Computed values

Calculations on tetragonal Cu2 Mo1 Pd9 in P4/mmm, No. 123 with r²SCAN yield an energy above the convex hull of 44 meV per atom, an E$_{coh}$ of 4.25 eV per atom, a DOS(E$_{F}$) of 0.93 per eV per atom, an unrenormalized Sommerfeld coefficient γ$_{0}$ of 26.3 mJ/(mol K²) and a theoretical density of 11.34 g/cm3.